compound & symmetry & theory & cell volume V [Å³] & number of formula units Z \\
\hline
cesium sodium silver chloride CsNaAgCl$_{3}$ & P2$_{1}$/m & r2SCAN+rVV10 & 339.0 & 2 \\